DFT results

Pb3TeI3Cl (#164) by vdW-DF3-opt2 => unit cell volume (Z = 2) 605.3 Å³, volume per atom 37.83 Å³
In3As2Sb (#156) by r2SCAN => unit cell volume 184.2 Å³, number of formula units Z 1
In2PmNaI6 (#146) by r²SCAN+rVV10 => unit cell volume (hexagonal axes) 1273 Å³, number of atoms in the cell 30
AlTiSi (#63) by PBEsol => unit-cell volume 176.5 Å³, number of formula units Z 4
Nb2Mo2CN3 (#25) by PBEsol => conventional cell volume 82.57 Å³, number of formula units Z 1, volume per atom 10.32 Å³
rhombohedral Ca3SiO5 by r2SCAN => volume of the conventional unit cell (hexagonal axes) 1120 Å³, number of formula units Z 9
NiRb4SbCl12 (#65) by r²SCAN+U+rVV10 => unit-cell volume 963.0 Å³, number of formula units Z 2
hexagonal La2O3 (P-3m1) by AM05 => unit cell volume 80.90 Å³, number of formula units Z 1
BiBr2F (#71) by optB86b-vdW => unit-cell volume (Z = 2) 238.6 Å³, volume per atom 29.82 Å³
Zr4C2AsS (#187) by r2SCAN => cell volume (8 atoms) 128.0 Å³
wulfenite (MoPbO4) by r2SCAN => conventional cell volume 359.8 Å³, number of atoms in the cell 24
GaInNAs (#160) by r2SCAN => cell volume V (hexagonal axes) 227.3 Å³, number of atoms in the cell 12
ZrHfMgBaO6 (#82) by r2SCAN => unit cell volume (Z = 2) 263.2 Å³
SnZnRb2F6 (#225) by r2SCAN => unit cell volume (Z = 4) 674.8 Å³
In8CuMo2 (#123) by r2SCAN => cell volume (Z = 1) 259.3 Å³
In2Au3Sc2 (#166) by HSE06 => unit cell volume (hexagonal axes, 21 atoms) 448.4 Å³
La2Ca3 (#12) by HSE06 => cell volume 418.2 Å³, number of atoms in the cell 10, volume per atom 41.82 Å³
SrGeH6 (#225) by PBEsol => unit-cell volume 521.5 Å³, number of formula units Z 4
PbAg7P3S12 (#14) by vdW-DF-cx => volume of the conventional unit cell 1918 Å³, number of formula units Z 4
fluorite-type LaH2 by LDA => cell volume (12 atoms) 171.8 Å³
Zn4LaMg2 (#139) by r2SCAN => conventional cell volume (14 atoms) 271.0 Å³, volume per atom 19.36 Å³
PdSi (P213) by PET-MAD-S 1.6 (machine-learned potential) => conventional cell volume 113.2 Å³, number of atoms in the cell 8, volume per atom 14.15 Å³
FeTi2Si2 (C2/m) by mBEEF => unit-cell volume 273.2 Å³, number of formula units Z 4
Pb2Nb2O3(SeO3)4 (C2/c) by rVV10 => unit cell volume 1471 Å³, number of atoms in the cell 92